Computed values

NaAu2Bi (Fm-3m) by DFT (r2SCAN) -> net moment 0.0 μB per atom
Dy3Ni6Al2 (Im-3m) by DFT (r2SCAN) (remark: 4f moments left out) -> net moment 0.0 μB per atom
AgTa2F12 (P-1) by r2SCAN+rVV10 (remark: the magnetic order is undecided) -> net moment 0.1 μB per atom
K2PdH4F8 (P-1) by r2SCAN+rVV10 -> net moment 0.0 μB per atom
LiFeO(AsO4) (P2/c) by r2SCAN+U -> net moment 0.0 μB per atom
LaRuGe3 (I4mm) by DFT (r2SCAN) -> net moment 0.0 μB per atom
CsNaHg2P2 (Ibam) by DFT (r2SCAN) -> net moment 0.0 μB per atom
Mg3ZrSe4 (R-3m) by r2SCAN+rVV10 -> net moment 0.0 μB per atom
RbKLaTaO5 (P4/nmm) by DFT (r2SCAN) -> net moment 0.0 μB per atom
Ba3FeOsO7 (Cm) by r2SCAN+U (remark: the magnetic order is undecided) -> net moment 0.2 μB per atom
PdSn4 (Ccce) by DFT (r2SCAN) -> net moment 0.0 μB per atom
MnNiGeSb (P3m1) by r2SCAN+rVV10 -> net moment 0.0 μB per atom
hafnium trisulphide (P2_1/m) by HSE06+D3 -> net moment 0.0 μB per atom
CsLuO2 (P6_3/mmc) by r2SCANh -> net moment 0.0 μB per atom
LaBiO2Te (I4_1/amd) by r2SCAN+rVV10 -> net moment 0.0 μB per atom
iron metagermanate clinopyroxene by r2SCAN+U -> net moment 0.0 μB per atom
potassium trifluoroferrate(II) (Cmmm) by r2SCAN+U -> net moment 0.0 μB per atom
MnP-type chromium monoarsenide by DFT (PBE) -> net moment 0.0 μB per atom [measured: CrAs (zincblende, F-43m): saturation moment per atom = 1.5 μB (film, 300 K, epitaxial on GaAs(001), field in plane, SQUID magnetometry)]
NaHgIn2 (P4/mmm) by DFT (r2SCAN) -> net moment 0.0 μB per atom
Nb2Re2N3 (P6_3/mmc) by DFT (PBE) -> net moment 0.0 μB per atom
Ga5P6H3 (P1) by DFT (r2SCAN) -> net moment 0.0 μB per atom
Ca6SiN2Se (R32) by hybrid DFT (HSE06) -> net moment 0.0 μB per atom
Cu2IBr (Pnma) by r2SCAN+D4 -> net moment 0.0 μB per atom
HgPt7O16 (C2/m) by DFT (r2SCAN) (remark: the magnetic order is undecided) -> net moment 0.1 μB per atom